Simulation summary

| Crystal | Symmetry | Method | Remark | Result |
|---|---|---|---|---|
| cesium tetrachloropalladate(II) | P4/mmm, #123 | HSEsol | - | total moment μ$_{tot}$ 0.00 μB per formula unit |
| Ta3Zr2CrN6 | P3m1 | revPBE | another spin order may be lower | net moment per formula unit 2.45 μB |
| RbCo2F6 | Imma | PBE+U | - | net magnetic moment 1.00 μB/formula unit |
| C49 hafnium disilicide | Cmcm, #63 | PBE | - | total moment μ$_{tot}$ 0.00 μB per formula unit |